DFT results

Pt₄TiHf₂Sb₄ in I4̄2m by r2SCAN → largest linear electro-optic coefficient 1.87 pm/V, (n³r)_max 124 pm/V, max. EO figure of merit n³r/εr (εr parallel to the field) 6.38 pm/V
Cu₂Y₂O₂TeSe in P4mm by r2SCAN → largest linear electro-optic coefficient 1.42 pm/V, (n³r)_max 24.8 pm/V, max. EO figure of merit n³r/εr (εr parallel to the field) 1.64 pm/V